Simulation summary

Formula; Symmetry; Method; Result; observed
In₂Mg₂Se₄S; P3̄m1, No. 164; HSE06; "high-frequency dielectric constant 5.92; RI 2.43; birefringence 0.044; reflectivity below the band gap 0.174; electronic polarisability 33.1 Å³ per formula unit"; -
VGaO₃; Cmcm, No. 63; HSE06; "high-frequency dielectric constant 4.48; RI 2.12; birefringence 0.073; reflectivity below the band gap 0.128; electronic polarisability 6.47 Å³ per formula unit"; -
zinc-blende GaP; F-43m; r²SCAN; "high-frequency dielectric constant 9.36; ionic part of the relative permittivity 2.02; RI 3.06; birefringence 0.000; reflectivity below the band gap 0.257; electronic polarisability 7.12 Å³ per formula unit"; electronic permittivity = 9.1 (300 K), refractive index = 3.31 (visible)
BaLaCuSe3; Pnma; r2SCAN and r2SCAN+rVV10; "high-frequency dielectric constant 6.60; ionic part of the relative permittivity 7.06; RI 2.57; birefringence 0.171; reflectivity below the band gap 0.193; electronic polarisability 25.7 Å³ per formula unit"; -
BaSe2S; P-421m; r2SCAN and r2SCAN+rVV10; "high-frequency dielectric constant 6.42; ionic part of the relative permittivity 5.84; RI 2.53; birefringence 0.183; reflectivity below the band gap 0.188; electronic polarisability 16.8 Å³ per formula unit"; -
TiC₂O₆; P2₁/c, No. 14; HSE06; "high-frequency dielectric constant 3.58; RI 1.89; birefringence 0.287; reflectivity below the band gap 0.095; electronic polarisability 11.5 Å³ per formula unit"; -
SnHfO₄; I4₁md, No. 109; r²SCAN; "high-frequency dielectric constant 4.22; ionic part of the relative permittivity 13.6; RI 2.05; birefringence 0.112; reflectivity below the band gap 0.119; electronic polarisability 9.17 Å³ per formula unit"; -
MoBi₂O₆; Pbca, No. 61; HSE06; "high-frequency dielectric constant 7.14; RI 2.67; birefringence 0.165; reflectivity below the band gap 0.207; electronic polarisability 19.2 Å³ per formula unit"; -